Simulation summary

| compound | symmetry | case | functional | DMFT reflectance at 633 nm [%] | DMFT absorption coefficient at 633 nm [per μm] | photon energy at α = 5 × 10⁴ cm⁻¹ for an insulator in DMFT [eV] | DMFT-calculated solar absorptivity of the insulator at a film thickness of 200 nm [%] |
|---|---|---|---|---|---|---|---|
| monoclinic TaTiO4 | Pc | double counting: following, bands: r2scan, kelvin: 600, wavelength: 633 | r2SCAN+DMFT at 600 K with no U on the anions | 15 | 5.8 | 1.6 | 57 |